{"compound": "Pb₃Bi(PO₄)₃", "space_group": "Cc", "method": "DFT (r2SCAN)", "volume of the conventional unit cell (76 atoms) [Å³]": 1132, "volume per atom [Å³]": 14.89}
{"compound": "InGa₅TeSe₂S₃", "space_group": "Cm", "method": "rev-vdW-DF2", "volume of the unit cell [Å³]": 607.4, "number of atoms in the cell": 24}
{"compound": "Fr2PI5", "space_group": "I4mm", "method": "PBE0", "cell volume V [Å³]": 816.1, "number of atoms in the cell": 16, "volume per atom [Å³]": 51.01}
{"compound": "VMo2Cr", "space_group": "F-43m", "method": "DFT (r2SCAN)", "unit cell volume (Z = 4) [Å³]": 228.0, "volume per atom [Å³]": 14.25}
{"compound": "Ag₂IrF₈", "space_group": "C2/m", "method": "r2SCAN+rVV10", "volume of the conventional unit cell [Å³]": 308.0, "number of formula units Z": 2}
{"compound": "K2Ag3BH4", "space_group": "P-3", "method": "r2SCAN+rVV10", "conventional cell volume [Å³]": 402.4, "number of formula units Z": 2}
{"compound": "KGaGe", "space_group": "P-6m2", "method": "DFT (r2SCAN)", "unit cell volume [Å³]": 83.82, "number of formula units Z": 1, "volume per atom [Å³]": 27.94}
{"compound": "TiNiSi₂", "space_group": "P4/mmm", "method": "AM05", "volume of the unit cell (4 atoms) [Å³]": 49.48}
{"compound": "LaOs2B2", "space_group": "Fddd", "method": "DFT (r2SCAN)", "volume of the conventional unit cell [Å³]": 614.8, "number of formula units Z": 8}
{"compound": "magnesium monoxide", "space_group": "P4₂/mnm", "method": "r2SCAN+D3(BJ)-ATM", "unit cell volume [Å³]": 97.85, "number of formula units Z": 4}
{"compound": "NaLiZnO₂", "space_group": "P3m1", "method": "MACE-MPA-0 (machine-learned potential)", "conventional cell volume [Å³]": 56.29, "number of formula units Z": 1}
{"compound": "Ta₂V₂HfCr₇Mo₄", "space_group": "I-42m", "method": "DFT (r2SCAN)", "cell volume V [Å³]": 450.1, "number of atoms in the cell": 32}
{"compound": "galena (lead monosulfide)", "method": "DFT (PBEsol)", "volume of the unit cell (8 atoms) [Å³]": 205.6}
{"compound": "SrLuO₄", "space_group": "Cm", "method": "WC", "cell volume [Å³]": 167.7, "number of formula units Z": 2}
{"compound": "Ba₂MgCa", "space_group": "Imm2", "method": "SOGGA", "volume of the conventional unit cell (Z = 2) [Å³]": 320.5}
{"compound": "Ir7Sn", "space_group": "Fm-3m", "method": "hybrid DFT (HSE06)", "unit cell volume [Å³]": 466.4, "number of atoms in the cell": 32}
{"compound": "ordered Ba₀.₅Sr₀.₅Al₂S₄", "space_group": "C222", "method": "DFT (PBEsol)", "unit cell volume (28 atoms) [Å³]": 669.9}
{"compound": "Ge₃SSe₅", "space_group": "P31m", "method": "r2SCAN+rVV10", "unit-cell volume (Z = 1) [Å³]": 202.5, "volume per atom [Å³]": 22.50}
{"compound": "K₃Tl₃SnO₈", "space_group": "R-3m", "method": "DFT (r2SCAN)", "cell volume V (hexagonal axes) [Å³]": 735.8, "number of atoms in the cell": 45}
{"compound": "Ni₇Pt₄Te", "space_group": "I4/mmm", "method": "DFT (r2SCAN)", "volume of the conventional unit cell (Z = 4) [Å³]": 684.5, "volume per atom [Å³]": 14.26}
{"compound": "Ti₂Ta₃Mo₄", "space_group": "I4/mmm", "method": "DFT (r2SCAN)", "cell volume V [Å³]": 295.7, "number of formula units Z": 2, "volume per atom [Å³]": 16.43}
{"compound": "Zr2SiGe", "space_group": "Pmn21", "method": "DFT (PBEsol)", "unit-cell volume (8 atoms) [Å³]": 142.3}
{"compound": "Sc₃Ir₃Rh₃Al₂Ga", "space_group": "Imm2", "method": "DFT (r2SCAN)", "unit cell volume (24 atoms) [Å³]": 356.9}
{"compound": "half-Heusler ZrCoSb", "method": "DFT (r2SCAN)", "cell volume V [Å³]": 223.2, "number of atoms in the cell": 12}